First-principles data

r2SCAN+rVV10 gives Cs2CeS2Br2 [I4/mmm, tetragonal] an energy spacing of the two uppermost valence bands of 1.17 eV.

r²SCAN gives the cesium hafnium oxide Cs2HfO3 [Cmcm, orthorhombic] an energy spacing of the two uppermost valence bands of 0.00 eV.

r2SCAN+rVV10 gives C16H15ClN2O6 [P-1] an energy spacing of the two uppermost valence bands of 0.09 eV.

r²SCAN predicts that CsAlH5As3O12 [Cc, monoclinic] has an energy spacing of the two uppermost valence bands of 0.00 eV.